Simulation summary

DFT (r2SCAN) gives Sc4As3Te in Cmmm a cell volume V (16 atoms) of 346.7 Å³ and a volume per atom of 21.67 Å³. DFT (r2SCAN) gives AlHg2CuSe4 in I-4 a unit cell volume of 403.5 Å³, a number of atoms in the cell of 16 and a volume per atom of 25.22 Å³. DFT (LDA) gives MoPt2-type Pt2V a cell volume V of 83.14 Å³, a number of atoms in the cell of 6 and a volume per atom of 13.86 Å³. TM gives TiNiAl2 in P4/mmm a cell volume V of 54.77 Å³, a number of formula units Z of 1 and a volume per atom of 13.69 Å³.